1. Na<sub>3</sub>PAs<sub>2</sub>I<sub>2</sub> [Fmm2]: DFT (PBEsol) unit cell volume 1020 Å³, number of atoms in the cell 32
2. CdInAlGeP<sub>4</sub> [I-4]: hybrid DFT (HSE06) unit cell volume 362.4 Å³, number of formula units Z 2
3. MgAl<sub>2</sub>O<sub>4</sub> [Cmm2]: hybrid DFT (HSE06) unit cell volume (Z = 16) 1055 Å³
4. CsRbMgCdSb<sub>2</sub> [Pmm2]: DFT (PBEsol) unit cell volume 204.9 Å³, number of formula units Z 1
5. LaBS<sub>3</sub> [C2/m]: optB88-vdW unit cell volume (20 atoms) 393.6 Å³
6. Ti<sub>3</sub>MoC<sub>3</sub>N [R3m]: PET-OMat-S (machine-learned potential) unit cell volume (hexagonal axes) 242.2 Å³, number of atoms in the cell 24
7. InGaP<sub>2</sub> [P4/mmm]: DFT (PBE) unit cell volume 82.67 Å³, number of formula units Z 1, volume per atom 20.67 Å³
8. KAgO [I4/mmm]: DFT (r2SCAN) unit cell volume (Z = 8) 527.0 Å³
9. CsNi(SCN)<sub>3</sub> [P2<sub>1</sub>/c]: DFT (r2SCAN) unit cell volume 935.0 Å³, number of formula units Z 4
10. SrMg3C8 [Cm]: PET-OMat-S (machine-learned potential) unit cell volume (24 atoms) 335.9 Å³, volume per atom 13.99 Å³
11. NaSrBiSe3 [C2/m]: DFT (r2SCAN) unit cell volume 681.4 Å³, number of atoms in the cell 24
12. LaIn<sub>2</sub>Ge<sub>2</sub> [P-3m1]: hybrid DFT (HSE06) unit cell volume (5 atoms) 130.0 Å³
13. AuCoS<sub>2</sub> [R-3m]: DFT (r2SCAN) unit cell volume (hexagonal axes, Z = 3) 201.9 Å³
14. Pd<sub>4</sub>Ag<sub>5</sub> [I4/mmm]: PET-OMAD-S (machine-learned potential) unit cell volume 281.5 Å³, number of atoms in the cell 18, volume per atom 15.64 Å³
15. ordered In<sub>2.5</sub>Al<sub>0.5</sub>N<sub>2</sub>Sb [P3m1]: DFT (r2SCAN) unit cell volume 239.4 Å³, number of atoms in the cell 12, volume per atom 19.95 Å³
16. ScRh<sub>3</sub> [Pm-3m]: DFT (r2SCAN) unit cell volume (Z = 1) 59.12 Å³